Ni15CuAl4 [P4/mmm] was studied in r2SCAN, where its μ_Cu equals 0.07 μB.
C17H19IrOS [P-1] was studied in r2SCAN+rVV10, where its EFG Vzz (O) equals -14.7 ×10²¹ V/m², its absolute value of eQV_zz/h at the oxygen nucleus equals 9.08 MHz, its highest nuclear quadrupole resonance frequency of oxygen equals 2.71 MHz, its EFG Vzz (S) equals -11.6 ×10²¹ V/m² and its η of the EFG at S equals 0.99.
Within r2SCAN, the (1 0 0) face of Pd8Al21 [I41/a] (outermost layer half a layer of Al, subsurface Al and Al) is found to have a specific surface energy of 1.34 J m⁻².
A neutral vacant Pt site in CuAu-I-type MnPt (platinum-rich environment) was studied in r2SCAN, where its unrelaxed defect formation energy equals 2.58 eV and its net moment change equals 0.0 μB.
Experiment gives Ba2SiO4 (Pnma) a formation enthalpy of -544.8 kcal/mol. Ba2SiO4 [Fddd] was studied in r2SCAN+rVV10, where its heat of formation equals -3.22 eV/atom.
Within HSE06, ZnGe4(NH3)2S9 [I212121] is found to have a calculated bandgap energy of 3.71 eV.
Within r2SCAN, B2 ScAl [Pm-3m] is found to have a mean E_vac for a set of vacancies of 0.92 eV.
Within HSE06 + spin-orbit coupling, YAg2SbS4 [P2/m] is found to have an intrinsic charge-carrier density (ni, 600 K) of 1e+16 cm^-3 and an intrinsic charge-carrier density (ni, 900 K) of 3.2e+17 cm^-3.
Within DD-RSH-CAM, interstitial N in wurtzite ZnO (remark: further charges may be stable) is found to have a (+3/+1) charge transition level above the VBM of 1.16 eV, a (+3/+1) charge transition level below the CBM of 2.76 eV, a (+1/0) charge transition level above the VBM of 3.11 eV and a (+1/0) charge transition level below the CBM of 0.82 eV.
In the lab, TaC (Fm-3m) shows a shear modulus of 221 GPa, a Young's modulus of 560 GPa, a C11 of 550 GPa (B1, single crystal, neutron data) and a C12 of 150 GPa (B1, single crystal, neutron data). Within AM05, rocksalt TaC is found to have a density of electronic states g(E) within roughly 0.2 eV on either side of the Fermi level of 0.304 states/eV per atom, an average Fermi velocity of 9.750 10⁵ m/s, a shear modulus (VRH average) of 237.2 GPa, an aggregate Young's modulus Y (VRH) of 580.6 GPa, an elastic stiffness constant C11 of 792.1 GPa and an elastic stiffness constant C12 of 129.3 GPa.
Pd2CuIn [Pmmn] was studied in r2SCAN, where its unscreened Drude ħω_p equals 7.05 eV, its smallest principal Drude plasma energy ħω_p equals 5.80 eV, its plasmonic quality factor −ε1/ε2 at 633 nm equals 0.55, its solar absorptance αs (opaque) equals 31 %, its visible light transmission (VLT) through a 10 nm film equals 35 % and its hyperbolic window width equals 0.00 eV.
ZrMnPt2 [I4/mmm] was studied in r2SCAN, where its Zr 4d partial density of states at the Fermi level per eV per Zr atom equals 0.35, its Mn 3d partial density of states at the Fermi level per eV per Mn atom equals 0.26 and its Pt 5d partial density of states at the Fermi level per eV per Pt atom equals 0.14.